DFT results

Task: estimate the r2SCAN result for the (130) facet of Ag2AuGe2P6Si3 (Cm, monoclinic) (remark: perhaps lowered by a distortion).
Answer: specific surface energy 1.00 J/m2

Task: estimate the r2SCAN result for B2Ru5 (C2/c, monoclinic).
Answer: magnetization M 0.00 μB per atom

Task: estimate the r2SCAN result for cubic SrRuO3 (Pm-3m).
Answer: imaginary part of the interband dielectric function at 0.5 eV 2.9, imaginary part of the interband dielectric function at 0.75 eV 0.89, imaginary part of the interband dielectric function at 1 eV 0.46, imaginary part of the interband dielectric function at 1.25 eV 0.34, imaginary part of the interband dielectric function at 1.5 eV 0.33 and imaginary part of the interband dielectric function at 2 eV 0.57

Task: estimate the r2SCAN result for Au3Ga4GeSr2 (P-4m2, tetragonal).
Answer: Au 5d electron count per atom (filled states) 9.6, gold 5d band centre (filled states only, Fermi level at zero) -5.13 eV, Ga 4s electron count per atom (filled states) 1.4, gallium 4s band centre (filled states only, Fermi level at zero) -6.30 eV, Ga 4p electron count per atom (filled states) 2.4 and gallium 4p band centre (filled states only, Fermi level at zero) -3.12 eV